Compound & Symmetry & Method & Shortest Zn nearest-neighbour distance [Å] & Longest Zn–neighbour distance in the first coordination sphere [Å] \\
\hline
Mn$_{6}$ZnSn & Pm & PBEsol & 2.571 & 2.728 \\